First-principles data

Crystal, Space group, Functional, Volume of the unit cell [Å³], Number of formula units Z
Cs2MgCl4, Pnma, r2SCAN+rVV10, 931.3, 4
Ta2TiMoP4, P3m1, r2SCAN, 122.8, 1